Calculated properties

crystal & symmetry & case & theory & remark & result & experimental value \\
\hline
TaVN & P4/nmm & - & PET-OMAD-S (machine-learned potential) & - & lowest zone-center optical phonon frequency (negative if imaginary) 104.1 1/cm & - \\
GeSi7 & Amm2 & on the lattice of SnSi7 & GFN1-xTB (tight binding) & - & lowest zone-center optical phonon frequency (negative if imaginary) 81.66 1/cm & - \\
AgAl$_5$ & P2/m & - & MACE-MPA-0 (machine-learned potential) & - & lowest zone-center optical phonon frequency (negative if imaginary) 69.81 1/cm & - \\
GaAl$_2$BN$_4$ & I$\bar{4}$2m & - & PET-MAD-S 1.6 (machine-learned potential) & - & lowest zone-center optical phonon frequency (negative if imaginary) 270.4 1/cm & - \\
ScBi$_2$GaO$_6$ & R$\bar{3}$ & - & DFT (PBEsol) & - & lowest zone-center optical phonon frequency (negative if imaginary) 99.55 1/cm; orientationally averaged electronic relative permittivity ε$_r$,∞ 6.372; zero-frequency electronic refractive index (directional average) 2.524; linear birefringence (e-ray index minus o-ray index) -0.206 & - \\
Ta2WCN2 & P3m1 & - & PET-MAD-S 1.6 (machine-learned potential) & - & lowest zone-center optical phonon frequency (negative if imaginary) 117.1 1/cm & - \\
Ru & - & - & DFT (LDA) & - & lowest zone-center optical phonon frequency (negative if imaginary) 200.2 1/cm & - \\
CaCN$_2$ & R$\bar{3}$m & - & DFT (PBEsol) & - & lowest zone-center optical phonon frequency (negative if imaginary) 249.6 1/cm & - \\
PtCoNiAl3 & P4mm & - & SevenNet-0 (machine-learned potential) & - & lowest zone-center optical phonon frequency (negative if imaginary) 47.99 1/cm & - \\
zinc-blende BeSe & F-43m & -0.75% uniaxial strain along [111] & DFT (PBEsol) & - & lowest zone-center optical phonon frequency (negative if imaginary) 510.4 1/cm; directionally averaged lattice thermal conductivity κ$_L$ at 300 K 112.0 W/m-K; lattice thermal conductivity perpendicular to the c axis at 300 K 111.2 W/m-K; lattice contribution to the c-axis thermal conductivity at 300 K 113.6 W/m-K; direction-averaged lattice contribution to the thermal conductivity at 300 K with every element isotopically pure 273.7 W/m-K & - \\
MgO & Fm-3m & +2% biaxial strain in the (110) plane & DFT (PBEsol) & - & lowest zone-center optical phonon frequency (negative if imaginary) 332.9 1/cm & - \\
ZrSiC$_2$ & R3m & - & MACE-MPA-0 (machine-learned potential) & - & lowest zone-center optical phonon frequency (negative if imaginary) 38.43 1/cm & - \\
HgZnSSe & R3m & - & Stillinger-Weber (force field) & - & lowest zone-center optical phonon frequency (negative if imaginary) 74.97 1/cm & - \\
ordered Ta$_{0.5}$Nb$_{0.5}$W & F$\bar{4}$3m & - & PET-OMAD-S (machine-learned potential) & - & lowest zone-center optical phonon frequency (negative if imaginary) 145.5 1/cm & - \\
ordered AlP$_{0.5}$Sb$_{0.5}$ & R3m & - & DFT (r2SCAN) & - & lowest zone-center optical phonon frequency (negative if imaginary) 79.03 1/cm & - \\
LiBSiO4 & I-4 & - & DFT (PBEsol) & - & lowest zone-center optical phonon frequency (negative if imaginary) 259.8 1/cm; directionally averaged lattice thermal conductivity κ$_L$ at 300 K 24.96 W/m-K; lattice thermal conductivity perpendicular to the c axis at 300 K 25.28 W/m-K; lattice contribution to the c-axis thermal conductivity at 300 K 24.33 W/m-K; direction-averaged lattice contribution to the thermal conductivity at 300 K with every element isotopically pure 25.44 W/m-K & - \\
Ti$_3$W$_3$Al$_2$ & R32 & - & DFT (r2SCAN) & - & lowest zone-center optical phonon frequency (negative if imaginary) 74.36 1/cm & - \\
MgCdZn$_2$S$_4$ & P3m1 & - & MACE-MPA-0 (machine-learned potential) & - & lowest zone-center optical phonon frequency (negative if imaginary) 34.42 1/cm & - \\
CaF2-type CoSi$_2$ & - & -1% strain applied along the [110] axis & GFN1-xTB (tight binding) & - & lowest zone-center optical phonon frequency (negative if imaginary) 302.8 1/cm & - \\
TiS$_2$ & P$\bar{3}$m1 & +3% isotropic strain within the (0001) plane & GFN1-xTB (tight binding) & doubtful: it relaxed to a cell whose proportions differ from the given one's by over 8% & lowest zone-center optical phonon frequency (negative if imaginary) 206.2 1/cm & - \\
PtAg$_3$ & Pmmm & - & PET-MAD-S 1.6 (machine-learned potential) & - & lowest zone-center optical phonon frequency (negative if imaginary) 62.00 1/cm & - \\
InB$_2$P$_2$As & P3m1 & - & DFT (PBEsol) & - & lowest zone-center optical phonon frequency (negative if imaginary) 57.70 1/cm & - \\
BiBr & C2/m & cell parameters taken from BiI & rVV10 & - & lowest zone-center optical phonon frequency (negative if imaginary) 15.47 1/cm & - \\
hexagonal ZnS & - & +1.5% isotropic strain within the (0001) plane & DFT (PBEsol) & - & lowest zone-center optical phonon frequency (negative if imaginary) 68.92 1/cm & - \\
corundum-type In$_2$O$_3$ & - & shear strain of +4.5% between the [1$\bar{1}$00] and [0001] directions & DFT (r2SCAN) & - & lowest zone-center optical phonon frequency (negative if imaginary) 125.4 1/cm; orientationally averaged electronic relative permittivity ε$_r$,∞ 4.479; zero-frequency electronic refractive index (directional average) 2.116 & unstrained In2O3 (Ia-3): refractive index = 2.043 (single crystal, at 800 nm); unstrained In2O3 (bixbyite, Ia-3): electronic permittivity = 4.6 \\
CaF2-type PtAl$_2$ & - & under 4.5 GPa & DFT (PBEsol) & - & lowest zone-center optical phonon frequency (negative if imaginary) 254.2 1/cm; electron MFP at 300 K 13.80 nm & - \\
Y$_2$GaAlP$_4$ & Cm & - & PET-OMat-S (machine-learned potential) & - & lowest zone-center optical phonon frequency (negative if imaginary) 39.35 1/cm & - \\
half-Heusler TiCoSb & F-43m & +2.4% biaxial strain in the (001) plane, other dimensions held & DFT (PBEsol) & - & lowest zone-center optical phonon frequency (negative if imaginary) 212.4 1/cm; orientationally averaged electronic relative permittivity ε$_r$,∞ 20.61; zero-frequency electronic refractive index (directional average) 4.540 & - \\
layered hexagonal MgMoN$_2$ & - & - & DFT (PBEsol) & - & lowest zone-center optical phonon frequency (negative if imaginary) 122.4 1/cm; directionally averaged lattice thermal conductivity κ$_L$ at 300 K 54.91 W/m-K; lattice thermal conductivity perpendicular to the c axis at 300 K 68.11 W/m-K; lattice contribution to the c-axis thermal conductivity at 300 K 28.50 W/m-K; direction-averaged lattice contribution to the thermal conductivity at 300 K with every element isotopically pure 67.62 W/m-K & - \\
AlHfC$_2$ & P$\bar{6}$m2 & - & PET-OMat-S (machine-learned potential) & - & lowest zone-center optical phonon frequency (negative if imaginary) 222.3 1/cm & - \\
Mo$_2$AsB & P$\bar{6}$m2 & - & PET-OMAD-S (machine-learned potential) & - & lowest zone-center optical phonon frequency (negative if imaginary) 202.5 1/cm & - \\
Ti$_2$NbCN$_2$ & I4/mmm & - & DFT (r2SCAN) & - & lowest zone-center optical phonon frequency (negative if imaginary) 209.4 1/cm & - \\